Simulation summary

Crystal; Space group; Case; Method; Result
Ca4AuN2; Cmcm, #63; -; r²SCAN; "Fermi-level DOS projected onto Ca 3d orbitals (per eV per Ca atom) 0.17; Fermi-level DOS projected onto Au 5d orbitals (per eV per Au atom) 0.020; Fermi-level DOS projected onto N 2p orbitals (per eV per N atom) 0.14"
Sc2FeSiGe; C2/m, #12; -; r²SCAN; average volume per atom 16.4 Å³ per atom
c-Si; -; complex of a substitutional Ga atom and interstitial Co; HSE06; "association energy (energy released on pairing) for EF at the VBM 0.59 eV; association energy (energy released on pairing) for EF at midgap 0.59 eV; association energy (energy released on pairing) for EF at the CBM 0.53 eV; association energy (energy released on pairing) for neutral defects 1.68 eV"
Ti6FeAs2; P-62m, #189; -; r²SCAN; "G-modulus 79.1 GPa; Young's modulus E 200 GPa; Poisson ratio (ν) 0.26; crystal density 5.86 g/cm^3; inverse volume compressibility 139 GPa; elastic anisotropy (universal index) 0.28"
K2(PF6)F2; C2/m, #12; -; HSE06; calculated smallest direct gap 4.38 eV
Cs2MnV2O6Br2(010) surface; Cmm2, #35; O-terminated, with Cs beneath, from the bulk band edges; HSE06; surface IP 5.71 eV
KCu4AsS4; P2_1, #4; -; r²SCAN; "energy above hull (E_hull) 21 meV/atom; cohesive energy (E_coh) 3.58 eV per atom; crystal density 4.26 g/cm^3"
Ga0.375In0.625As/InSb0.0625As0.9375 heterojunction, strained to InAs (001); -; -; HSE06 with spin–orbit coupling; "conduction band offset ΔEc (positive if lower in Ga0.375In0.625As) -0.031 eV; valence band offset ΔEv (positive if lower in InSb0.0625As0.9375) 0.046 eV; calculated energy gap of Ga0.375In0.625As 0.197 eV; calculated energy gap of InSb0.0625As0.9375 0.212 eV"
C5H4O4; Cmcm, #63; -; r²SCAN+rVV10; "mh* along a 2.2 m₀; mh* (∥ b) 2.2 m₀; hole eff. mass (c direction) 21 m₀"
Ba2AuGa; R3m, #160; -; r²SCAN+rVV10; "Fermi-level DOS projected onto Ba 5d orbitals (per eV per Ba atom) 0.66; Fermi-level DOS projected onto Au 5d orbitals (per eV per Au atom) 0.071; Fermi-level DOS projected onto Ga 4s orbitals (per eV per Ga atom) 0.031; Fermi-level DOS projected onto Ga 4p orbitals (per eV per Ga atom) 0.71"
Hf3CoAl3Ge2; P-62m, #189; -; r²SCAN; "μ0M 0.11 T; spin polarization of the density of states at the Fermi level -5 %"
Nb5Co4P4; I4/m, #87; -; r²SCAN; "minimum Co–P interatomic distance 2.22 angstrom; minimum Nb–P interatomic distance 2.58 angstrom"